- In₂AlP₃ in I4̄m2, No. 119: DFT-r2SCAN isochoric heat capacity (50 K) 34.2 J/(mol K), isochoric heat capacity (100 K) 69.6 J/(mol K), isochoric heat capacity (200 K) 114.0 J/(mol K), isochoric heat capacity (298 K) 131.4 J/(mol K), isochoric heat capacity (600 K) 144.6 J/(mol K), isochoric heat capacity (1000 K) 147.6 J/(mol K)
- SrPd₂SbAs in I4/mmm, No. 139: DFT-r2SCAN energy above hull 20 meV/atom, cohesive energy 3.91 eV/atom, states at Fermi level 0.40 per eV per atom, unenhanced Sommerfeld coefficient 4.65 mJ/(mol K²), density 7.54 g/cm³, formation energy with spin-orbit coupling -0.826 eV/atom